DFT results

PET-OMAD-S (machine-learned potential) gives rhombohedral Au$_2$BiSe (R$\bar{3}$m) a conventional cell volume (hexagonal axes) of 268.4 Å³ and a number of atoms in the cell of 12.
MACE-MPA-0 (machine-learned potential) predicts that spinel In$_2$O$_4$Zn has a volume of the conventional unit cell of 740.1 Å³ and a number of atoms in the cell of 56.
HSE06 gives hessite (Ag$_2$Te) a unit cell volume (Z = 4) of 280.0 Å³.
r²SCAN+rVV10 gives Sn3Ge2Te6 (R-3m) a cell volume V (hexagonal axes, Z = 3) of 988.7 Å³ and a volume per atom of 29.96 Å³.
PBEsol gives CoFe2Cu2 (P2/m) a cell volume V of 111.1 Å³ and a number of atoms in the cell of 10.
PET-OMat-S (machine-learned potential) gives monoclinic NiSi$_4$Ti$_3$ (Pm) a volume of the conventional unit cell of 113.8 Å³ and a number of formula units Z of 1.
r²SCAN+rVV10 predicts that monoclinic Cu$_3$F$_2$O$_6$Te$_2$ (C2/m) has a volume of the unit cell (26 atoms) of 373.4 Å³.
LDA gives cubic perovskite CsCaF3 (Pm-3m) a unit-cell volume of 85.87 Å³ and a number of atoms in the cell of 5.
r2SCAN gives orthorhombic Ga$_3$N$_5$W (Cmc2$_1$) a volume of the unit cell (36 atoms) of 512.3 Å³.
r²SCAN+D3(BJ)-ATM gives triclinic C$_{16}$H$_{12}$N$_8$Se$_2$ (P$\bar{1}$) a volume of the unit cell (38 atoms) of 404.6 Å³.
r2SCAN predicts that CuFeIrS4 (Imma) has a unit cell volume of 461.4 Å³, a number of formula units Z of 4 and a volume per atom of 16.48 Å³.
PBE gives trigonal Hg$_2$SeTe (P3m1) a volume of the unit cell of 135.6 Å³, a number of formula units Z of 1 and a volume per atom of 33.91 Å³.
vdW-DF-C09 gives orthorhombic CaGa$_4$La (Imm2) a conventional cell volume (Z = 2) of 260.0 Å³.
r2SCAN gives orthorhombic B$_6$Nb$_2$TiV$_2$ (Cmmm) a cell volume V of 215.2 Å³ and a number of formula units Z of 2.
r2SCAN gives rhombohedral AuCa$_2$ClO$_2$ (R$\bar{3}$m) a unit cell volume (hexagonal axes, Z = 3) of 342.3 Å³ and a volume per atom of 19.01 Å³.
SevenNet-l3i5 (machine-learned potential) predicts that MnAl2S2Se2 (P1) has a unit cell volume of 166.6 Å³ and a number of formula units Z of 1.